Computed values

1. SrHg5P4 in P-3m1: SOGGA unit cell volume (Z = 1) 220.8 Å³